DFT results

## ordered Sc0.5In0.25Al0.25N (space group R3m)
PBEsol results
unit-cell edge length a: 3.129 Å
unit cell dimension c: 30.54 Å
theoretical density: 5.535 g/cc
mean nearest-neighbour (NN) spacing: 2.184 Å

## CN2Nb3 (space group Amm2), vanadium atom occupying a Nb lattice site (next to 6 N), x_V = 16.7%
r2SCAN results
unit-cell edge length a: 2.829 Å
b-axis length: 2.960 Å
unit cell dimension c: 15.35 Å
⟨d⟩ from the doped site to its 6 NNs: 2.184 Å
lattice volume change on a per-atom basis: -3.163 %

## zinc telluride (ZnTe), P = 2 GPa
PBEsol results
unit-cell edge length a: 5.996 Å
theoretical density: 5.946 g/cc
mean nearest-neighbour (NN) spacing: 2.596 Å
distance from zinc to the closest atom in its first coordination shell: 2.596 Å
longest Zn–X distance (X = first-shell neighbor): 2.596 Å
relative volume variation: -3.352 %
observed: ZnTe (F-43m) at ambient pressure: a = 6.1 Å (bulk), density = 5.7 g/cm³ (300 K)

## ordered In0.5Ga0.5N (space group P3m1)
PBEsol results
unit-cell edge length a: 3.354 Å
unit cell dimension c: 5.500 Å
theoretical density: 6.587 g/cc
mean nearest-neighbour (NN) spacing: 1.993 Å